r2SCAN+rVV10 gives AuO$_{6}$SbZn$_{2}$ (space group Cccm, no. 66) a net magnetic moment per f.u. of 0.00 μ_B. r²SCAN gives Cs2SiP2 (space group Ibam) a magnetic moment per formula unit of 0.00 μB. r²SCAN predicts that CoGeRuZr (space group P$\bar{4}$3m, no. 215) (remark: another spin order may be lower) has a total spin moment of 1.00 μB/formula unit. r²SCAN gives La4SiO2 (space group R-3m) (remark: the magnetic order is undecided) a total spin moment of 1.06 μB per formula unit. r²SCAN gives F$_{6}$Hg$_{2}$Sr (space group P$\bar{3}$m1, no. 164) a magnetic moment of 0.00 μB/formula unit. HSE gives SiC (silicon carbide) (space group P6$_{3}$, no. 173) a total spin moment of 0.00 μB per formula unit. r²SCAN predicts that Hf$_{4}$N$_{6}$Y (space group C2/m, no. 12) has a magnetic moment per formula unit of 0.00 μB. r²SCAN predicts that Li$_{2}$WO$_{4}$ (lithium tungstate) (space group I$\bar{4}$, no. 82) has a total magnetization of 0.00 μB per formula unit.